Within r2SCAN+U, orthorhombic CaScMoO4 in #74 is found to have a largest atomic moment of 1.77 μB, a magnetisation of 0.00 T and a lead of parallel spins over the best other order of -43 meV per magnetic atom.